r²SCAN gives the triclinic Ho2Zn(SO4)2(TeO3)2 (001) surface (space group P-1) (Ho-terminated, with O beneath) a surface energy per unit area of 0.76 J/m2.

r²SCAN gives the MoPt2-type VNi2 (013) surface (no spin) a surface energy per unit area of 2.76 J/m2.

r²SCAN gives the tetragonal TaReC (001) surface (space group P4/nmm) a surface energy per unit area of 1.90 J/m2.

CHGNet 0.3.0 (machine-learned potential) gives the trigonal In2Al2NP3 (11-20) surface (space group P3m1) (7.7 Å film) a surface energy per unit area of 0.37 J/m2.

r²SCAN gives the (110) surface of Mg2TiNbO5N (space group P1) a surface energy per unit area of 1.20 J/m2.

r²SCAN predicts that the (110) surface of Ga2SbAs (space group I-42d) has a surface energy per unit area of 0.62 J/m2.

r²SCAN gives the cubic VW3 (331) surface (space group Fm-3m) a surface energy per unit area of 3.68 J/m2.

r2SCAN+U+rVV10 predicts that the trigonal ZnMn2O6 (0001) surface (space group P-31m) has a surface energy per unit area of 0.89 J/m2.

r²SCAN predicts that the (111) surface of LiRh2Sb (space group Fm-3m) has a surface energy per unit area of 1.26 J/m2.

r²SCAN gives the (210) surface of V3BO6 (space group Pnma) a surface energy per unit area of 1.43 J/m2.

r²SCAN gives the tetragonal Sc3Rh5B2 (111) surface (space group P4/mbm) a surface energy per unit area of 2.25 J/m2.

r²SCAN predicts that the tetragonal CaLa2Pt2 (100) surface (space group P4/mbm) (7.9 Å film) has a surface energy per unit area of 0.80 J/m2.

PET-OMat-S (machine-learned potential) predicts that the hexagonal TaFeB (10-10) surface (space group P-62m) (10.2 Å film) has a surface energy per unit area of 3.53 J/m2.

r²SCAN gives the tetragonal Y4SiS3 (001) surface (space group I4/mmm) a surface energy per unit area of 0.78 J/m2.

r2SCAN+rVV10 predicts that the (101) surface of Li5SbTe (space group P4/mmm) has a surface energy per unit area of 0.43 J/m2.

r²SCAN predicts that the tetragonal SrIr2Al9 (001) surface (space group I4_1/amd) has a surface energy per unit area of 1.01 J/m2.

r²SCAN predicts that the rhombohedral MnNi4Al2Ge (0001) surface (space group R-3m) has a surface energy per unit area of 1.49 J/m2.

r2SCAN+D4 gives the monoclinic ordered W0.5Mo0.5S4 (010) surface (space group Pc) a surface energy per unit area of 0.84 J/m2.

HISS gives the (100) surface of Cu3SbTe4 (space group I-42m) (15.1 Å film) (remark: doubtful: it includes the strain energy of another functional's geometry) a surface energy per unit area of 0.54 J/m2.

r²SCAN gives the (10-11) surface of EuCuO2 (space group R-3m) (ending in half a plane of Eu over O) a surface energy per unit area of 1.28 J/m2.

r2SCAN+rVV10 predicts that the triclinic Cs2PSe5 (001) surface (space group P-1) (Se-terminated, with Cs beneath) has a surface energy per unit area of 0.37 J/m2.

r²SCAN predicts that the rhombohedral AuRhS2 (11-20) surface (space group R-3m) (AuRhS2-terminated, with AuRhS2 beneath) has a surface energy per unit area of 0.90 J/m2.

r²SCAN gives the orthorhombic Sc3Se (010) surface (space group Cmcm) (Se-terminated, with 2 Sc beneath) a surface energy per unit area of 0.94 J/m2.

r²SCAN gives the tetragonal AgCuZnGeTe4 (110) surface (space group I-4) (remark: may be polar) a surface energy per unit area of 0.39 J/m2.